First-principles data

With LAK, we obtain for Li2PdO2 [Immm] (-0.75% uniaxial strain along [010]) (remark: doubtful) a reciprocal of the direction-averaged inverse hole effective mass of 2.403 m_0.
With DFT-LDA, we obtain for trigonal Sr₂H₃I [P3̄m1] (uniaxial [11̄00] strain of +2%) a reciprocal of the direction-averaged inverse hole effective mass of 0.266 m_0, an energy relative to the unstrained structure of 1.182 meV atom⁻¹ and an applied uniaxial stress (σ > 0 for tension) of 1.153 GPa.
With GGA-PBE, we obtain for tetragonal ordered CuGa₀.₅Al₀.₅S₂ [I4̄] ((001) in-plane biaxial strain of +2.25%) a reciprocal of the direction-averaged inverse hole effective mass of 0.539 m_0, an energy relative to the unstrained structure of 5.182 meV atom⁻¹ and an average in-plane stress (tensile positive) of 1.952 GPa.
Calculations on cubic AuCs [Pm3̄m] ((110) in-plane biaxial strain of +2.4%) with GGA-PBEsol yield a reciprocal of the direction-averaged inverse hole effective mass of 0.153 m_0, an isotropic shear modulus μ (Hill approximation) of 7.55 GPa, a polycrystalline Young's modulus (Hill) of 18.92 GPa, an energy relative to the unstrained structure of 3.322 meV atom⁻¹ and an average in-plane stress (tensile positive) of 0.594 GPa.
Calculations on tetragonal Hf₂LaNaO₆ [I4̄2m] with BLYP yield a reciprocal of the direction-averaged inverse hole effective mass of 1.290 m_0.
Calculations on ZrSiC2 [P63mc] with r²SCAN yield a reciprocal of the direction-averaged inverse hole effective mass of 0.726 m_0.
Calculations on CdTe (under an applied pressure of 3 GPa) with GGA-PBEsol yield a reciprocal of the direction-averaged inverse hole effective mass of 0.155 m_0, an isotropic shear modulus μ (Hill approximation) of 12.64 GPa, a polycrystalline Young's modulus (Hill) of 35.25 GPa, a c11 of 65.12 GPa and a c12 of 50.62 GPa. Measurements on CdTe (F-43m) at ambient pressure find a hole mass of 0.63 m_e, a shear modulus of 14.2 GPa, a Young's modulus of 36.5 GPa (polycrystal, 298 K, hot-pressed Irtran) and a C12 of 36.9 GPa (300 K). Measurements on CdTe (zincblende, F-43m) at ambient pressure find a C11 of 53.51 GPa (298 K).
With r²SCAN, we obtain for Ga2AlPAs2 [P3m1] (-0.75% biaxial strain in the (11-20) plane) a reciprocal of the direction-averaged inverse hole effective mass of 0.195 m_0, an energy relative to the unstrained structure of 1.340 meV atom⁻¹ and an average in-plane stress (tensile positive) of -1.312 GPa.
With PBEsol+SOC, we obtain for Na2Te [Fm-3m] a reciprocal of the direction-averaged inverse hole effective mass of 0.538 m_0.
With GGA-PBE, we obtain for triclinic MnCuO₂ [P1̄] (under an applied pressure of 4.5 GPa) (remark: doubtful) a reciprocal of the direction-averaged inverse hole effective mass of 3.631 m_0.
Calculations on monoclinic PtZrS₄ [P2/m] (uniaxial [010] strain of +1.5%) with DFT-LDA yield a reciprocal of the direction-averaged inverse hole effective mass of 0.472 m_0.
Calculations on tetragonal ordered Ge₀.₅Si₀.₅C [P4̄m2] (uniaxially strained by +1% along [001], zero transverse strain) with GFN1-xTB (tight binding) yield a reciprocal of the direction-averaged inverse hole effective mass of 0.649 m_0, an energy relative to the unstrained structure of 1.102 meV atom⁻¹ and an applied uniaxial stress (σ > 0 for tension) of 2.982 GPa.
With PBE+D3(BJ), we obtain for rock-salt BaS [Fm3̄m] ((001) in-plane biaxial strain of -2%) a reciprocal of the direction-averaged inverse hole effective mass of 0.537 m_0, an energy relative to the unstrained structure of 10.55 meV atom⁻¹ and an average in-plane stress (tensile positive) of -2.625 GPa.
With TASK, we obtain for orthorhombic CdSrAsBr [Pmm2] a reciprocal of the direction-averaged inverse hole effective mass of 0.763 m_0.
With rev-vdW-DF2, we obtain for BN [P-6m2] (remark: doubtful) a reciprocal of the direction-averaged inverse hole effective mass of 0.918 m_0.
With GGA-PBE, we obtain for Ruddlesden-Popper TiSr₂O₄ [I4/mmm] a reciprocal of the direction-averaged inverse hole effective mass of 1.492 m_0.
With GGA-PBEsol, we obtain for tetragonal NbYO₄ [P4̄m2] (under an applied pressure of 5 GPa) a reciprocal of the direction-averaged inverse hole effective mass of 1.319 m_0.
With r²SCAN, we obtain for rock-salt MgSe [Fm-3m] (+1.5% uniaxial strain along [110]) a reciprocal of the direction-averaged inverse hole effective mass of 0.398 m_0, an energy relative to the unstrained structure of 1.569 meV atom⁻¹ and an applied uniaxial stress (σ > 0 for tension) of 1.656 GPa.
Calculations on NaNCO [R3m] with SCAN yield a reciprocal of the direction-averaged inverse hole effective mass of 2.273 m_0.
With GGA-PBE, we obtain for HfZrSn2O8 [I-4] (remark: doubtful) a reciprocal of the direction-averaged inverse hole effective mass of 2.255 m_0.
With vdW-DF-cx, we obtain for cubic PtHfSi [F4̄3m] a reciprocal of the direction-averaged inverse hole effective mass of 0.453 m_0, an isotropic shear modulus μ (Hill approximation) of 70.34 GPa, a polycrystalline Young's modulus (Hill) of 186.9 GPa, a c11 of 251.9 GPa and a c12 of 146.8 GPa.
Calculations on MgO ((111) in-plane biaxial strain of -1.2%) with GGA-PBE yield a reciprocal of the direction-averaged inverse hole effective mass of 0.857 m_0, an energy relative to the unstrained structure of 3.411 meV atom⁻¹ and an average in-plane stress (tensile positive) of -4.764 GPa.
With DFT-LDA, we obtain for Br2Cl3F3 [Cm] (remark: doubtful: it relaxed to a cell whose proportions differ from the given one's by over 8%) a reciprocal of the direction-averaged inverse hole effective mass of 2.419 m_0.
Calculations on rhombohedral BiAl₂LaO₆ [R32] with GGA-PBE yield a reciprocal of the direction-averaged inverse hole effective mass of 1.867 m_0.